Calculated properties

Calculations on Ta on Si's site in amorphous Si4O5N2 with HSE06 hybrid DFT (remark: this method failed its lab check in oxides; a learned potential made the glass; HSE06 spreads holes too much in silica) yield a standard deviation of the (+1/0) trap level above EV among sites of 0.29 eV and a standard deviation of the (0/-1) trap level above EV among sites of 0.66 eV.